Calculations on hexagonal Sc₆Co₂Si in P6̄2m with r2SCAN yield an incompressibility of 79 GPa.
With PBEsol, we obtain for hexagonal Zr₄InSiC₂ in P6̄m2 an incompressibility of 143 GPa.
Calculations on orthorhombic KPtIr₂O₆ in Cmmm with PBEsol yield an incompressibility of 203 GPa.
Calculations on rhombohedral MnCo₃Si₄ in R3 with r2SCAN yield an incompressibility of 229 GPa.
Calculations on rhombohedral Bi₆IO₁₂ in R3̄ with r²SCAN+rVV10 yield an incompressibility of 84 GPa.
With r2SCAN, we obtain for tetragonal Tm₂CdGe₂ in P4/mbm an incompressibility of 85 GPa.
With r2SCAN, we obtain for orthorhombic BaCaZnF₆ in Imma an incompressibility of 75 GPa.
With r2SCAN, we obtain for brannerite-type MgV2O6 in C2/m an incompressibility of 59 GPa.
Calculations on orthorhombic Mg₂GaBiN₄ in Pmc2₁ with PBEsol yield an incompressibility of 124 GPa.
With r2SCAN, we obtain for tetragonal MgRu₂B₂ in P4/mbm an incompressibility of 233 GPa.
With r2SCAN, we obtain for orthorhombic KAuO₂ in Pmmm an incompressibility of 57 GPa.
Calculations on orthorhombic Pb₂PtO₄ in Pbam with r²SCAN+rVV10 yield an incompressibility of 51 GPa.
With PBEsol+D3(BJ), we obtain for cubic UIr₂ in Fd3̄m an incompressibility of 279 GPa.
Calculations on tetragonal Ca₅Au₄Ge in P4/mmm with r2SCAN yield an incompressibility of 55 GPa.
With r2SCAN, we obtain for UPdSn in P63/mmc an incompressibility of 111 GPa.
With HSE12s, we obtain for WMn2AlB4 in Pmmm (remark: doubtful) an incompressibility of 161 GPa.